{"formula": "WAlS4", "sg": "C2/m", "xc": "r²SCAN", "average distance from the S site to its 3 nearest neighbors [Å]": 2.441}
{"formula": "K2RbSc3S6", "sg": "Cm", "xc": "r²SCAN", "average distance from the S site to its 3 nearest neighbors [Å]": 2.617}